| formula | symmetry | method | result |
|---|---|---|---|
| AgEuFTe | P4/nmm, no. 129 | SevenNet-l3i5 (machine-learned potential) | unit cell volume 181.8 Å³; number of formula units Z 2; volume per atom 22.72 Å³ |
| HfTi2NbSi4 | Pmmm | MACE-MPA-0 (machine-learned potential) | unit cell volume 125.4 Å³; number of formula units Z 1; volume per atom 15.68 Å³ |
| SrPdZn2 | R-3m | DFT-r2SCAN | volume of the unit cell (hexagonal axes) 267.2 Å³; number of atoms in the cell 12 |
| HfN₃TiV | P3m1, no. 156 | MACE-MPA-0 (machine-learned potential) | cell volume V 60.00 Å³; number of formula units Z 1 |
| O₉SZr₃ | P3̄, no. 147 | r²SCAN+rVV10 | volume of the conventional unit cell 351.8 Å³; number of formula units Z 2 |
| F₈SSi | R3, no. 146 | r²SCAN+rVV10 | unit cell volume (hexagonal axes, Z = 3) 620.4 Å³ |
| Sr2CdIn3 | Cm | HISS | conventional cell volume 354.4 Å³; number of atoms in the cell 12 |
| Al₅Co₂Ni₂Pt | I4mm, no. 107 | MACE-MPA-0 (machine-learned potential) | unit cell volume 494.9 Å³; number of atoms in the cell 40; volume per atom 12.37 Å³ |